Simulation summary

- CeAgSb2 in P4/nmm: SevenNet-l3i5 (machine-learned potential) conventional cell volume (Z = 2) 203.8 Å³
- PrMn9Bi5 in P63/mmc: DFT (PBE) unit cell volume 674.4 Å³, number of atoms in the cell 30